When SrGeO4H2 (I-42d, tetragonal) is calculated with r2SCAN, the hydrostatic pressure coefficient of the energy gap is 49.1 meV/GPa, the theoretical hydrostatic deformation potential of the gap (dE_g/dlnV) is -4.23 eV, the theoretical volume deformation potential of the minimum direct band gap is -4.23 eV and the bulk modulus is 86.2 GPa.
We ran r2SCAN on Y4CSe (C2/c, monoclinic) and found that its mean Bader charge on yttrium atoms is 1.06 e, its mean Bader charge on carbon atoms is -2.55 e and its mean Bader charge on selenium atoms is -1.70 e.
We ran r2SCAN+rVV10 on PdRb4 (Cmcm, orthorhombic) and found that its mass density is 2.27 g cm⁻³ and its energy of cohesion is 1.48 eV atom⁻¹.
We ran r2SCAN+rVV10 with HSE06 band edges on the Pt(001)–tetragonal zirconia-type HfO2(001) interface and found that its n-SBH is 2.67 eV. Measurements on Pt on HfO2 find a Schottky barrier for electrons of 3.3 eV (film, from band gap minus valence band offset, XPS).
We ran PBEsol on Ga2In2AsP3 (Pm, monoclinic) and found that its highest Gamma-point phonon wavenumber of the calculated cell is 360.7 cm⁻¹.
We ran G0W0 with spin-orbit coupling on CaZr(BO3)2 (calcium zirconium borate) (R-3, rhombohedral) and found that its theoretical band-gap energy is 7.49 eV.
We ran r2SCAN on BaNaP3O9 (P2_12_12_1, orthorhombic) and found that its Na root mean square displacement (1D RMSD) at 0 K is 0.069 Å, its Ba root mean square displacement (1D RMSD) at 0 K is 0.039 Å, its P root mean square displacement (1D RMSD) at 0 K is 0.045 Å and its O root mean square displacement (1D RMSD) at 0 K is 0.062 Å.
When Sn2PdLa (P2_1/m, monoclinic) is calculated with r2SCAN, the partial DOS of La 5d states at E_F per eV and La atom is 0.53, the partial DOS of La 4f states at E_F per eV and La atom is 0.099, the partial DOS of Pd 4d states at E_F per eV and Pd atom is 0.21, the partial DOS of Sn 5s states at E_F per eV and Sn atom is 0.041 and the partial DOS of Sn 5p states at E_F per eV and Sn atom is 0.29.
When Al2GaN3 (Cm, monoclinic) is calculated with r2SCAN (remark: signs depend on the cell's orientation), the d11 is 1.7 pC/N, the d12 is -1.5 pC/N, the d13 is 0.1 pC/N, the d15 is -4.8 pC/N, the d24 is 1.6 pC/N and the d26 is -2.4 pC/N.
When NiMo2TiP4 (P-3m1, trigonal) is calculated with r2SCAN, the 11 component of the elastic stiffness tensor in Voigt notation is 285 GPa, the 12 component of the elastic stiffness tensor in Voigt notation is 113 GPa, the 13 component of the elastic stiffness tensor in Voigt notation is 140 GPa, the 33 component of the elastic stiffness tensor in Voigt notation is 368 GPa, the 44 component of the elastic stiffness tensor in Voigt notation is 164 GPa and the 14 component of the elastic stiffness tensor in Voigt notation is 0.7 GPa.
When Ga7NiCa2 (P-4m2, tetragonal) is calculated with r2SCAN, the mean Bader charge on calcium atoms is 1.39 e, the mean Bader charge on nickel atoms is -0.46 e and the mean Bader charge on gallium atoms is -0.33 e.
When a nanosheet of NbPo2H (R3m, rhombohedral) (3 layers) is calculated with HSE06+D3, the cleaving energy is 0.36 J/m^2.